tetragonal silver indium telluride (AgInTe₂) in P4̄m2, no. 115 by PBEsol+SOC (remark: doubtful: it includes the strain energy of another functional's geometry) -> relative energy E_rel (reference: I4̄2d structure) 8.75 meV/atom